Within derived from the RPA on the spins' coupling (on r²SCAN+U's orbitals), PrMnO4 (I41/amd) is found to have a lead of the best antiparallel order over parallel spins by the RPA of 10 meV per magnetic atom.
Within DFT (r2SCAN), CeO₇Pa₂ (R-3m) is found to have a field gradient Vzz (Ce) of -5.60 ×10²¹ V/m², a field gradient's asymmetry (Ce) of 0.00, a field gradient Vzz (Pa) of 0.58 ×10²¹ V/m² and a field gradient's asymmetry (Pa) of 0.00.
O₇PdS₂ (P2₁/c) was studied in DFT (r2SCAN), where its shear modulus equals 20.5 GPa, its Young's modulus equals 50.1 GPa, its Poisson ratio equals 0.22, its density equals 3.55 g/cm³, its hydrostatic bulk modulus equals 29.9 GPa and its universal anisotropy index equals 0.99.
Within HSE06+SOC, Ga₂Rh₂Sr (Fddd) is found to have a undoped Seebeck coefficient (c, 300 K) of -103 μV/K, a undoped Seebeck coefficient (c, 600 K) of -128 μV/K and a undoped Seebeck coefficient (c, 900 K) of -109 μV/K.